First-principles data

Calculations on IrTe6Br3 (space group R-3c) with r²SCAN and r²SCAN+rVV10 yield an optical permittivity ε_opt of 9.76, an ionic part of the relative permittivity of 13.4, an index of refraction (n) of 3.12, a birefringence of 0.766, a reflectance in the transparent region below the gap of 0.265 and an electronic polarizability volume of 55.1 Å³ per formula unit.